First-principles data

crystal	space group	theory	result
YTaN2O	Pmc2_1	MACE-MPA-0 (machine-learned potential)	unit cell volume 131.8 Å³; number of atoms in the cell 10
NaPb	R-3m	r²SCAN+rVV10	cell volume V (hexagonal axes, 12 atoms) 378.1 Å³